| formula | symmetry | case | theory | remark | formation energy [eV] |
|---|---|---|---|---|---|
| Sr$_2$CuNi$_3$Sb$_4$ | P$\bar{4}$m2 | neutral $\mathrm{V_{Ni}}$ defect (5-fold site), 30-atom cell, from the pure elements | r²SCAN+rVV10 | doubtful: it includes the strain energy of another functional's geometry | 0.50 |